Computed values

Hf4Ta2TlB8Bi (C2/c, No. 15) was studied in r²SCAN, where its unit cell volume (Z = 4) equals 927.4 Å³.
Within r²SCAN, RbMnF6 (P-1, No. 2) is found to have a volume of the unit cell of 118.3 Å³, a number of atoms in the cell of 8 and a volume per atom of 14.79 Å³.